## sodium barium phosphide NaBaP (P-62m)
r2SCAN+rVV10 results
heat capacity at 50 K and constant volume: 26.7 J/(mol K)
heat capacity at 100 K and constant volume: 52.8 J/(mol K)
heat capacity at 200 K and constant volume: 68.1 J/(mol K)
heat capacity at 298 K and constant volume: 71.7 J/(mol K)
heat capacity at 600 K and constant volume: 74.1 J/(mol K)
heat capacity at 1000 K and constant volume: 74.4 J/(mol K)